WC predicts that Pt<sub>3</sub>Ag<sub>5</sub> in P4/mmm (remark: doubtful: it includes the strain energy of another functional's geometry) has a structural energy difference relative to the R-3m form of 24.25 meV atom⁻¹.
HSE06 predicts that LiPb2YTe4 in P2/m has a theoretical direct gap E<sub>g</sub>^dir of 1.39 eV, a theoretical E<sub>g</sub>^SOC of 0.70 eV and a theoretical E<sub>g</sub>^dir (with SOC) of 0.70 eV.
r²SCAN gives CaCrTeO<sub>6</sub> in P-31c a magnetization M of 0.00 μB/atom.
r²SCAN predicts that Zn2TiO4 in Fd-3m (at 300 K) has a Λ<sub>median</sub> of heat-carrying phonons of 72 nm, a κ-weighted median phonon speed of 3.7 km s⁻¹ and a median lifetime of heat-carrying phonons of 15 ps.
r²SCAN predicts that Mn<sub>4</sub>Co<sub>8</sub>Ga<sub>3</sub>As in R-3m has a magnetization M of 1.17 μB/atom.
r2SCAN+rVV10 with HSE06 band edges predicts that interstitial I in ThNI in P4/nmm has a zero-phonon energy for hole capture at a centre of charge -1 of 2.12 eV, a d<sub>FC</sub> (hole capture, initial charge state -1) of 0.98 eV, a luminescence peak if a centre of charge -1 captures a hole radiatively of 1.14 eV and a luminescence band width at 300 K for capture of a hole by the defect with charge -1 of 0.54 eV.
r²SCAN predicts that Y<sub>3</sub>RuGe<sub>3</sub> in C2/m has a real dielectric function ε<sub>1</sub>(633 nm) of 7.0 and an ε<sub>2</sub> at 633 nm of 12.
PBEsol gives Ir2SbAsSe2 in P21 an isotropic aggregate V<sub>P</sub> of 5.093 km s⁻¹, an isotropic aggregate V<sub>S</sub> of 2.923 km s⁻¹ and a θ<sub>D</sub>^el of 364.7 K.
r2SCAN+rVV10 gives melt-quenched amorphous Si<sub>17.1</sub>Mg<sub>8.2</sub>Al<sub>6.3</sub>Zr<sub>5.6</sub>O<sub>62.9</sub> (remark: a learned potential made the glass) a vibrational specific heat (harmonic, T = 500 K) of 0.871 kJ/(kg K) and a vibrational specific heat (harmonic, T = 600 K) of 0.918 kJ/(kg K).
r²SCAN gives amorphous Co82Ta18 (remark: a learned potential made the glass; some cells are partly ordered) a vibrational specific heat (harmonic, T = 100 K) of 0.180 kJ/(kg K), a vibrational specific heat (harmonic, T = 150 K) of 0.235 kJ/(kg K), a vibrational specific heat (harmonic, T = 200 K) of 0.263 kJ/(kg K), a vibrational specific heat (harmonic, T = 250 K) of 0.278 kJ/(kg K), a vibrational specific heat (harmonic, T = 300 K) of 0.287 kJ/(kg K) and a vibrational specific heat (harmonic, T = 400 K) of 0.296 kJ/(kg K).
PBEsol+D3(BJ) predicts that SrAl<sub>2</sub>S<sub>4</sub> in I422 (-0.8% equibiaxial strain in (110)) has a theoretical min. direct gap of 3.662 eV.
r2SCAN+SOC predicts that MnFe2 in Cmcm has a spin-only saturation magnetization μ₀M_s of 2.79 T.
r2SCAN+rVV10 gives the (100) Sr<sub>2</sub>GaAsSe<sub>5</sub> surface in Cmc2<sub>1</sub> (top layer Sr<sub>2</sub>GaAsSe<sub>5</sub>, then Sr<sub>2</sub>GaAsSe<sub>5</sub>, from the bulk band edges) a VBM depth below vacuum of 4.75 eV.
HSE06 gives SrCa(SO4)2 in P-1 a theoretical direct gap E<sub>g</sub>^dir of 7.99 eV, a calculated density of 3.45 g/cc and an E<sub>hull</sub> (compound itself excluded from the hull) of 20 meV atom⁻¹.
HSE06+SOC predicts that Nb<sub>2</sub>Rh<sub>2</sub>GaSb in I-42d has an intrinsic Seebeck coefficient at 600 K with DOS scattering of -470 uV/K and an intrinsic Seebeck coefficient at 900 K with DOS scattering of -361 uV/K.
r2SCAN+U+rVV10 gives RbWCl<sub>6</sub> in C2/c a Curie–Weiss temperature of -1.6 K.
r2SCAN+rVV10 gives C<sub>14</sub>H<sub>9</sub>BrOS in P2<sub>1</sub> a zz component of the O electric-field-gradient tensor in its principal axis system of 16.9 ×10²¹ V/m², an asymmetry parameter of the electric field gradient at O of 0.84, an O quadrupolar coupling magnitude of 10.5 MHz, a highest NQR transition frequency for O of 2.84 MHz, a zz component of the S electric-field-gradient tensor in its principal axis system of -23.2 ×10²¹ V/m² and an asymmetry parameter of the electric field gradient at S of 0.78.
r2SCAN-L gives PdSnTe in F-43m an average volume per atom of 25.1 Å^3/atom.
r²SCAN gives the (110) Sc<sub>2</sub>BC<sub>2</sub>F surface in Pnma a surface formation energy of 1.28 J/m2.
r²SCAN gives ZrMn<sub>6</sub>Fe<sub>6</sub> in Cm a ρλ along the worst axis of 24.0 ×10⁻¹⁶ Ω m² and a current spin polarization of 31 %.
r2SCAN+rVV10 gives orthorhombic UTl$_{3}$S$_{4}$ in Cmmm an energy above the hull (EAH) of 32 meV atom⁻¹, an E<sub>coh</sub> of 4.11 eV/atom, a calculated density of 7.31 g/cc and a ΔE<sub>f</sub> with SOC of -0.888 eV/atom.
r2SCAN+rVV10 with HSE06 band edges gives F-43m BAs(110) on P4mm PbTiO3(100) a ΔE<sub>v</sub> (BAs relative to PbTiO<sub>3</sub>) of 1.69 eV and a ΔE<sub>c</sub> (BAs relative to PbTiO<sub>3</sub>) of 0.59 eV.
r²SCAN predicts that Y<sub>2</sub>AgSi in Amm2 has a formation energy per atom of -0.58 eV/atom.
r²SCAN gives the (010) Ag<sub>3</sub>Hf<sub>2</sub>F<sub>14</sub> surface in C2/m (remark: perhaps lowered by a distortion) a surface formation energy of 0.48 J/m2.